Simulation summary

We ran r²SCAN with HSE06 band edges on nitrogen at the selenium position in Ga$_{5}$P$_{3}$Se$_{3}$ [Pmm2, no. 25] (Wyck. 2h, x/a = 0.5, y/b = 0.34, z/c = 0.73, allowed chemical potentials that minimize the defect's E$_{f}$) (remark: further charges may be stable) and found that its formation energy in the +1 charge state with the Fermi level at the valence band maximum is 2.04 eV, its formation energy in the 0 charge state with the Fermi level at the valence band maximum is 1.93 eV and its formation energy in the -1 charge state with the Fermi level at the valence band maximum is 2.42 eV.